| Crystal | Symmetry | Functional | Result |
|---|---|---|---|
| C14 NbMn₂ | - | GGA-PBEsol | unit cell volume (Z = 4) 152.3 Å³ |
| Zr4N3 | C2/m | r²SCAN | unit cell volume (14 atoms) 194.0 Å³ |